Within vdW-DF3-opt2, trigonal Ca3SCl (P-3m1, no. 164) is found to have a magnetic moment per atom of 0.00 μB per atom.